First-principles data

According to r²SCAN, AlTa2O6 (P21/c) has a magnetic moment of 0.00 μB per atom.
According to MS-B86bl, MgIr3 (Imm2) (-2.25% equibiaxial strain in (001)) has a density of states within about 0.2 eV of the Fermi energy of 0.440 states/eV per atom, a mean Fermi speed of 5.710 10⁵ m/s, an elastic strain energy of 25.78 meV atom⁻¹ and a mean in-plane normal stress in the tension-positive convention of -13.45 GPa.
At the PET-OMat-S (machine-learned potential) level, In3Se2S2 (C2/m) shows an average volume per atom of 24.9 Å3/atom.
According to r2SCAN + SOC, holes in Ag2ZnSnTeS3 (Cm) (remark: The undoped crystal's own electrons and holes change the coefficient by 10 μV/K or more up to 10¹⁹ per cm³ at 600 K and up to 10²⁰ at 900 K, and the second set's often at heavier doping and lower temperature too. Those values, of which some even have their sign reversed, hang on the gap, and on giving electrons and holes the same relaxation time. r2SCAN usually makes a gap too narrow. HSE06 gives these bands a gap of 0.89 eV) has a thermoelectric power (TEP) at 600 K with doping of 1e+18 per cubic centimetre of -50 μV/K, a thermoelectric power (TEP) at 600 K with doping of 1e+19 per cubic centimetre of 433 μV/K, a thermoelectric power (TEP) at 600 K with doping of 1e+20 per cubic centimetre of 305 μV/K and a thermoelectric power (TEP) at 600 K with doping of 1e+21 per cubic centimetre of 116 μV/K.
According to r²SCAN, CaHfPt2Al (I-4m2) has an electrical resistivity at 300 K of 39.3 μΩ-cm.
At the r²SCAN level, La2FeSi3 (Fmmm) shows a ΔH_f of -0.66 eV/atom.
At the r²SCAN level, beta-tellurium trioxide shows a slope of the VB edge energy vs. temperature at T = 300 K in a fixed cell of 0.44 meV/K, a fixed-lattice zero-point renormalisation of the valence band edge of 270 meV and a valence band edge shift at 300 K (fixed lattice) of 342 meV.
According to PBEsol, Sc4Fe3Pd (Cmmm) (remark: doubtful: it relaxed to a cell whose proportions differ from the given one's by over 8%) has a ΔH_f of -0.28 eV/atom.
According to r2SCAN+U, Sr3LaFe4O12 (Im-3m) has a Fe quadrupolar asymmetry parameter η_Q of 0.00, an EFG V_zz (O) of 10.2 ×10²¹ V/m², an O quadrupolar asymmetry parameter η_Q of 0.12, a modulus of the oxygen nuclear quadrupole coupling e²Qq/h of 6.30 MHz and a highest-frequency O NQR line of 1.88 MHz.
At the HSE06 level, BiAsSe (C2/m) shows a calculated E_g (with SOC) of 0.00 eV.
According to r²SCAN, BaY2Zn6 (P6/mmm) has a real relative permittivity (n² − k²) at 633 nm of -6.7 and an absorptive part ε_2 of the complex permittivity for 633 nm light of 9.7.
At the r²SCAN level, NaGeH (P21/m) shows a mean Bader charge on sodium atoms of 0.84 e, a mean Bader charge on germanium atoms of -0.33 e and a mean Bader charge on hydrogen atoms of -0.51 e.
According to HSE06, the F_i defect in amorphous Te0.3333O0.6667 (arithmetic mean over sites) (remark: this method missed its lab check; a learned potential made the glass) has a vertical transition level (0 → -1) relative to the valence band maximum of 2.32 eV and an E_c − E_vert(0→-1) of 1.60 eV.
At the HISS level, HfIn2Al (I-4m2) shows a lowest optical phonon frequency at Γ (imaginary shown as negative) of 74.11 1/cm.
According to r2SCAN + SOC, holes in Al(SO4)F (C2/c) has a thermoelectric power (TEP) at 600 K with doping of 1e+18 per cubic centimetre of 784 μV/K, a thermoelectric power (TEP) at 600 K with doping of 1e+19 per cubic centimetre of 586 μV/K, a thermoelectric power (TEP) at 600 K with doping of 1e+20 per cubic centimetre of 389 μV/K and a thermoelectric power (TEP) at 600 K with doping of 1e+21 per cubic centimetre of 199 μV/K.
At the PBEsol level, Sn5S2Se2Te (R3m) shows a lowest optical phonon frequency at Γ (imaginary shown as negative) of 19.40 1/cm.